crystal & symmetry & functional & result \\
\hline
sodium dihydrogen phosphide (NaPH2) & No. 136 & DFT (r2SCAN) & cell volume V (Z = 4) 293.8 Å³ \\
Ca5AgIn4 & No. 123 & DFT (r2SCAN) & cell volume V (Z = 1) 276.5 Å³; volume per atom 27.65 Å³ \\
AgCuIn2Se4 & No. 82 & DFT (r2SCAN) & cell volume V 420.0 Å³; number of formula units Z 2 \\
MgZr4In5 & P4/mmm & PET-OMAD-S (machine-learned potential) & cell volume V 213.4 Å³; number of atoms in the cell 10; volume per atom 21.34 Å³ \\
In4Se3S & No. 8 & PET-OMat-S+D3(BJ) (machine-learned potential) & cell volume V 456.2 Å³; number of formula units Z 2; volume per atom 28.51 Å³ \\
In2AlSb3 & No. 44 & DFT (PBE) & cell volume V 413.6 Å³; number of atoms in the cell 12 \\
BaCoF6 & No. 166 & hybrid DFT (HSE06) & cell volume V (hexagonal axes, Z = 3) 343.1 Å³ \\
Pb2SSe & P4/mmm & DFT (r2SCAN) & cell volume V (4 atoms) 112.4 Å³ \\
TmRhSi3 & No. 129 & DFT (r2SCAN) & cell volume V 165.2 Å³; number of formula units Z 2; volume per atom 16.52 Å³ \\
MnBO3 & C2/c & DFT (r2SCAN) & cell volume V (Z = 4) 181.2 Å³ \\
Zr3N2 & No. 167 & DFT (r2SCAN) & cell volume V (hexagonal axes, 30 atoms) 433.8 Å³; volume per atom 14.46 Å³ \\
Mg2SO & No. 123 & BLYP & cell volume V 58.68 Å³; number of atoms in the cell 4; volume per atom 14.67 Å³ \\
Fe2WO6 & No. 98 & DFT (PBE) & cell volume V 1428 Å³; number of formula units Z 4 \\
CuCd2GaS4 & No. 82 & HSE12s & cell volume V 352.2 Å³; number of atoms in the cell 16 \\
Al2V3Mo2 & R-3m & DFT (PBEsol) & cell volume V (hexagonal axes) 298.5 Å³; number of atoms in the cell 21 \\
TlIn & No. 74 & DFT (LDA) & cell volume V (Z = 8) 419.1 Å³ \\